DFT results

| formula | space group | theory | vibrational free energy (50 K) [meV/atom] | vibrational free energy (100 K) [meV/atom] | vibrational free energy (200 K) [meV/atom] | vibrational free energy (298 K) [meV/atom] | vibrational free energy (600 K) [meV/atom] | vibrational free energy (1000 K) [meV/atom] |
|---|---|---|---|---|---|---|---|---|
| BiAgY4S8 | R3m, #160 | r2SCAN+rVV10 | 33 | 29 | 9 | -21 | -155 | -391 |
| La2ScAlO6 | P21/c | DFT-r2SCAN | 64 | 62 | 53 | 36 | -51 | -223 |
| Pr2Ta2O7Cl2 | C2/m | DFT-r2SCAN | 58 | 56 | 45 | 26 | -70 | -254 |
| LaAu3(CN)6·3H2O | P63/mcm, #193 | r2SCAN+rVV10 | 138 | 135 | 123 | 104 | 13 | -154 |